Computed values

crystal & symmetry & method & result \\
\hline
yttrium tin telluride (Y₂SnTe₄) & No. 12 & r2SCAN+rVV10 & unit cell volume (Z = 2) 491.0 Å³ \\
cesium silver yttrium fluoride (Cs₂AgYF₆) & No. 139 & DFT-PBE & cell volume 412.1 Å³; number of formula units Z 2 \\
tantalum niobium nitride (Ta₂NbN₃) & No. 189 & DFT-PBE & unit cell volume 69.19 Å³; number of formula units Z 1 \\
nickel monogermanide (NiGe) & No. 216 & SevenNet-l3i5 (machine-learned potential) & unit cell volume 147.0 Å³; number of formula units Z 4 \\
Tl₂PdI₂Br₄ & No. 12 & r2SCAN+rVV10 & unit-cell volume (Z = 2) 559.1 Å³ \\
Lu10O11(SeO3)4 & P1 & hybrid DFT (HSE06) & volume of the unit cell (37 atoms) 533.9 Å³ \\
Ca₃Ni₂In₇ intermetallic & No. 65 & DFT-PBE & cell volume V 593.5 Å³; number of formula units Z 2; volume per atom 24.73 Å³ \\
RbLiI2 & P4/mmm & rev-vdW-DF2 & conventional cell volume 164.0 Å³; number of formula units Z 1 \\
Hf3As2S3 & P-62m & PET-OMat-S (machine-learned potential) & volume of the conventional unit cell (8 atoms) 166.0 Å³ \\
barium palladium carbide (Ba₂PdC₄) & No. 139 & DFT (r2SCAN) & volume of the unit cell 313.6 Å³; number of atoms in the cell 14 \\
lanthanum cobalt platinum arsenide (La₂Co₃PtAs₄) & No. 115 & DFT (r2SCAN) & cell volume V 174.2 Å³; number of formula units Z 1 \\
Rb₂Na₂Pb₄SbAs₃ & No. 8 & hybrid DFT (HSE06) & cell volume V 802.2 Å³; number of atoms in the cell 24 \\
post-perovskite calcium iridate & - & rev-vdW-DF2 & volume of the conventional unit cell 226.6 Å³; number of atoms in the cell 20 \\
Tl₂TaBr₄Cl₂ & No. 12 & r2SCAN+rVV10 & volume of the conventional unit cell 523.8 Å³; number of formula units Z 2; volume per atom 29.10 Å³ \\
BiTaO4 & I41/amd & hybrid DFT (HSE06) & volume of the conventional unit cell 377.2 Å³; number of atoms in the cell 24; volume per atom 15.72 Å³ \\
LaKSeTe & No. 160 & TPSS & unit cell volume (hexagonal axes) 433.6 Å³; number of formula units Z 3 \\
tungsten molybdenum carbide (W₄MoC₅) & No. 38 & vdW-DF2 & unit cell volume 222.7 Å³; number of atoms in the cell 20 \\
Ba₃TaNbCrO₉ & No. 156 & r2SCAN+rVV10 & cell volume 197.6 Å³; number of formula units Z 1; volume per atom 13.18 Å³ \\
yttrium trifluoride (YF₃) & No. 165 & DFT (r2SCAN) & unit cell volume 275.5 Å³; number of formula units Z 6 \\
Ti₂Nb₄N₃Cl₅F & No. 7 & r2SCAN+D4 & volume of the conventional unit cell (Z = 2) 488.7 Å³; volume per atom 16.29 Å³ \\
BaRhO6Br & P312 & MS2 & unit cell volume (Z = 1) 130.8 Å³ \\
elpasolite Cs₂KGaF₆ & - & PET-OMat-S (machine-learned potential) & volume of the unit cell (Z = 4) 767.3 Å³ \\
Ta₄RhAl intermetallic & No. 97 & optB86b-vdW & cell volume V 203.7 Å³; number of formula units Z 2 \\
yttrium palladium zinc germanide (YPdZnGe₂) & No. 119 & DFT (LDA) & unit cell volume 170.9 Å³; number of atoms in the cell 10 \\
Bi₂SbS₄ & No. 74 & hybrid DFT (HSE06) & cell volume V 737.2 Å³; number of atoms in the cell 28; volume per atom 26.33 Å³ \\
Ga₅P₄As & No. 160 & DFT-PBE & volume of the conventional unit cell (hexagonal axes) 642.2 Å³; number of formula units Z 3 \\
scandium indium gallium nitride (Sc₂InGaN₄) & No. 166 & DFT-PBE & unit cell volume (hexagonal axes) 276.2 Å³; number of formula units Z 3 \\
hollandite BaRu₆O₁₂ & No. 85 & DFT (r2SCAN) & unit cell volume (Z = 4) 923.4 Å³; volume per atom 12.15 Å³ \\
ZnGaAl & C2/m & DFT (r2SCAN) & volume of the conventional unit cell (Z = 4) 195.4 Å³ \\
indium aluminum phosphide (In₄AlP₅) & No. 44 & PET-OMat-S (machine-learned potential) & cell volume (20 atoms) 503.2 Å³ \\
BaSrRu2O6 & Imm2 & DFT (r2SCAN) & volume of the conventional unit cell 252.1 Å³; number of formula units Z 2 \\
zinc lead oxide (Zn₃Pb₅O₈) & No. 99 & MACE-MPA-0+D3(BJ) (machine-learned potential) & unit cell volume 291.7 Å³; number of formula units Z 1 \\